{"compound": "GeNb2Ni3", "space_group": "P63/mmc", "method": "r²SCAN", "magnetic moment [μB per atom]": 0.52}
{"compound": "CePdSb", "space_group": "P63/mmc", "method": "r²SCAN", "magnetic moment [μB per atom]": 0.00, "experimental value": "CePdSb (phase not stated): saturation moment per atom = 0.4 μB"}
{"compound": "Br6CuInNa", "space_group": "C2", "method": "r2SCAN+rVV10 shifted to the HSE06 gap", "refractive index at 589 nm (along b)": 1.92, "refractive index at 589 nm (at 29° from c)": 2.06, "refractive index at 589 nm (at 31° from a)": 2.23}
{"compound": "Se59Sb41 glass", "method": "r2SCAN+rVV10", "remark": "a learned potential made the glass; this method failed its lab check; its conductivities tend to be low", "Allen-Feldman thermal conductivity (600 K) [W/(m K)]": 0.191}
{"compound": "Li3S4Sb", "space_group": "P-43m", "method": "HSE06", "lowest optical phonon at the zone centre (negative if imaginary) [cm⁻¹]": 127.5}
{"compound": "Y2Be2(BO3)3(OH)·H2O", "space_group": "P1", "method": "r2SCAN+rVV10", "magnetic moment [μB per atom]": 0.00}
{"compound": "β-Ga2O3", "space_group": "C2/m", "system": "Ga vacancy", "method": "r²SCAN", "remark": "v_Ga can rearrange into a lower defect", "metastable transition level above valence band (0/-1) [eV]": 0.44}
{"compound": "B18Ba2La", "space_group": "P4/mmm", "method": "r²SCAN", "formation energy [eV per atom]": -0.55}
{"compound": "CaF6NaRb2", "space_group": "Fm-3m", "system": "at 6 GPa", "method": "HSE06", "lowest optical phonon at the zone centre (negative if imaginary) [cm⁻¹]": -47.17}
{"compound": "KO8PSb2", "space_group": "C2/c", "method": "HSE06", "computed least direct gap [eV]": 4.49, "computed band gap with spin-orbit coupling [eV]": 4.42, "computed least direct gap with spin-orbit coupling [eV]": 4.49}
{"compound": "O6PSbSc2", "space_group": "R3m", "method": "LAK", "hole mass (harmonic mean over directions) [m_e]": 4.780}
{"compound": "NbSe5Ta", "space_group": "Pm", "method": "MACE-MPA-0 (machine-learned potential)", "lowest optical phonon at the zone centre (negative if imaginary) [cm⁻¹]": -35.20}